When Fe6CoPd5 (Immm, #71) is calculated with EAM (force field), the unit cell volume (24 atoms) is 314.1 Å³.
We ran r²SCAN on KIn3Ta3WO12 (Cm, #8) and found that its volume of the conventional unit cell is 590.8 Å³, its number of formula units Z is 2 and its volume per atom is 14.77 Å³.
When TlCuTiTe3 (P21/m, #11) is calculated with GGA-PBEsol, the cell volume (Z = 2) is 312.3 Å³.
When Li11MgNi4Ag2 (Cm, #8) is calculated with MACE-MPA-0 (machine-learned potential), the volume of the conventional unit cell (36 atoms) is 514.7 Å³.
We ran r2SCAN+rVV10 on Sn3C6Si (R3m, #160) and found that its conventional cell volume (hexagonal axes) is 391.4 Å³ and its number of atoms in the cell is 30.
When Cd3TeS2 (C2) is calculated with r2SCAN+rVV10, the unit-cell volume (Z = 4) is 589.2 Å³.
We ran r²SCAN on wurtzite-stannite Cu2CdSiS4 and found that its volume of the conventional unit cell is 305.8 Å³ and its number of atoms in the cell is 16.
We ran MACE-MPA-0+D3(BJ) (machine-learned potential) on GeSiO4 (I41md, #109) and found that its volume of the conventional unit cell is 209.5 Å³ and its number of formula units Z is 4.
We ran HSE on K3F2Cl (P-3m1, #164) and found that its unit-cell volume is 138.8 Å³ and its number of formula units Z is 1.
We ran r²SCAN on Ba4Cu3MoO12 (C2/m, #12) and found that its volume of the unit cell is 529.2 Å³, its number of atoms in the cell is 40 and its volume per atom is 13.23 Å³.
When LaAgO2 (R-3m, #166) is calculated with r²SCAN, the volume of the unit cell (hexagonal axes, Z = 3) is 233.3 Å³ and the volume per atom is 19.44 Å³.
We ran r²SCAN on YHfN2 (R-3m) and found that its cell volume (hexagonal axes) is 154.4 Å³, its number of atoms in the cell is 12 and its volume per atom is 12.87 Å³.
When ZrVCr4 (F-43m, #216) is calculated with HSE03, the unit cell volume (Z = 4) is 321.6 Å³.
We ran SevenNet-l3i5 (machine-learned potential) on Pd3GaBiS2 (R-3m, #166) and found that its volume of the unit cell (hexagonal axes) is 402.2 Å³, its number of formula units Z is 3 and its volume per atom is 19.15 Å³.
When LaMn4Co3O12 (Im-3, #204) is calculated with PBE+U, the unit cell volume (40 atoms) is 421.2 Å³.
We ran AM05 on Tl3SbS4 (I-43m) and found that its cell volume (16 atoms) is 460.4 Å³.